First-principles data

When Sc3Cu2Ga2 (Immm) is calculated with r2SCAN, the partial DOS of Sc 3d states at E_F per eV and Sc atom is 0.86, the partial DOS of Cu 3d states at E_F per eV and Cu atom is 0.093, the partial DOS of Ga 4s states at E_F per eV and Ga atom is 0.014 and the partial DOS of Ga 4p states at E_F per eV and Ga atom is 0.32.